{"compound": "SrCaCoMoO6", "space_group": "P42/m", "method": "r²SCAN", "volume of the conventional unit cell (Z = 2) [Å³]": 237.5, "volume per atom [Å³]": 11.88}
{"compound": "SnMoSe4", "space_group": "P2/m", "method": "LDA", "volume of the conventional unit cell (Z = 1) [Å³]": 135.5, "volume per atom [Å³]": 22.59}
{"compound": "Mn3OF5", "space_group": "P-1", "method": "PBEsol", "remark": "not the ground state", "volume of the conventional unit cell [Å³]": 217.8, "number of atoms in the cell": 18}
{"compound": "Ag2HgSnS2TeSe", "space_group": "P1", "method": "HSE06", "volume of the conventional unit cell [Å³]": 222.1, "number of formula units Z": 1, "volume per atom [Å³]": 27.76}
{"compound": "Fe2Co3Ga", "space_group": "P4/mmm", "method": "PBE", "volume of the conventional unit cell [Å³]": 70.12, "number of formula units Z": 1}
{"compound": "YAu2In", "space_group": "P63/mmc", "method": "r²SCAN", "volume of the conventional unit cell (8 atoms) [Å³]": 173.8, "volume per atom [Å³]": 21.72}
{"compound": "Mo2N", "space_group": "Pnnm", "method": "PBEsol", "volume of the conventional unit cell (6 atoms) [Å³]": 71.40}
{"compound": "C15H10O2", "space_group": "P-1", "method": "HSE06+D3", "volume of the conventional unit cell (Z = 2) [Å³]": 514.6}